First-principles data

tetragonal Ga5PAs4 (I-4)
functional: PBEsol
volume of the conventional unit cell: 442.2 Å³
number of atoms in the cell: 20

monoclinic strontium gallium oxide SrGa4O7 (C2/c)
functional: r2SCAN+D4
volume of the conventional unit cell (48 atoms): 676.7 Å³

monoclinic Cs3SiS3 (C2/m)
functional: r2SCAN+rVV10
volume of the conventional unit cell: 943.0 Å³
number of atoms in the cell: 28

triclinic magnesium bismuth fluoride MgBi2F12 (P-1)
functional: HSE06+D3(BJ)
volume of the conventional unit cell: 209.7 Å³
number of atoms in the cell: 15
volume per atom: 13.98 Å³

cubic LuNbCo4 intermetallic (F-43m)
functional: TM
volume of the conventional unit cell (Z = 4): 312.5 Å³

rhombohedral stannous telluride (R3m)
functional: PBEsol
volume of the conventional unit cell (hexagonal axes): 186.6 Å³
number of formula units Z: 3

ErBiCl6 (Amm2)
functional: r2SCAN+rVV10
volume of the conventional unit cell (Z = 2): 384.5 Å³

chalcopyrite MgSnAs2
functional: HSE06
volume of the conventional unit cell (Z = 4): 442.6 Å³